Calculations on wurtzite aluminum nitride (No. 186) with revTPSS yield a unit cell volume of 42.00 Å³ and a number of atoms in the cell of 4.
With r2SCAN+rVV10, we obtain for MnInAlSe4 (I-4) a volume of the unit cell of 370.0 Å³, a number of atoms in the cell of 14 and a volume per atom of 26.43 Å³.
Calculations on RbSrI3 (Cmcm) with DFT (r2SCAN) yield a unit cell volume (Z = 4) of 922.2 Å³.
With DFT-PBE, we obtain for SrPtIn2 (No. 63) a volume of the conventional unit cell of 403.3 Å³, a number of formula units Z of 4 and a volume per atom of 25.21 Å³.
With DFT-PBE, we obtain for Ba3HfPb2O9 (No. 123) a unit cell volume (Z = 1) of 238.4 Å³.
With DFT-PBEsol, we obtain for In3Sb (No. 25) a unit cell volume (Z = 1) of 104.6 Å³.
Calculations on Ag3Ga (No. 221) with optB88-vdW yield a volume of the unit cell of 70.10 Å³ and a number of atoms in the cell of 4.
Calculations on BaAu (No. 62) with DFT (r2SCAN) yield a unit cell volume of 268.0 Å³ and a number of atoms in the cell of 8.
Calculations on ScAu5 (No. 216) with AM05+U yield a volume of the unit cell (Z = 4) of 437.5 Å³.
Calculations on GaIn5N6 (No. 156) with DFT-PBEsol yield a conventional cell volume of 177.8 Å³, a number of formula units Z of 1 and a volume per atom of 14.82 Å³.
With DFT (LDA), we obtain for SnC (tin carbide) (No. 187) a cell volume V of 28.62 Å³ and a number of formula units Z of 1.
With DFT (r2SCAN), we obtain for Sr3Cu2Zn9 (No. 71) a unit cell volume (28 atoms) of 564.2 Å³ and a volume per atom of 20.15 Å³.